DFT results

HSE06+BSE run on Br2OSr2 (space group Ibam) finished: refractive index at 589 nm with excitons = 1.946
HSE06+BSE run on O8Sr6Zr (space group Fm-3m), uniaxial [111] strain of +4.5%, laterally clamped finished: refractive index at 589 nm with excitons = 1.975